Simulation summary

At the r2SCAN+rVV10 level, monoclinic C16H13BrOS (Cc, #9) shows an electrons per atom (filled shells, S 3p) of 3.8, a band centre from the valence band top (filled shells, S 3p) of -3.07 eV, an electrons per atom (filled shells, Br 4p) of 5.0 and a band centre from the valence band top (filled shells, Br 4p) of -3.18 eV.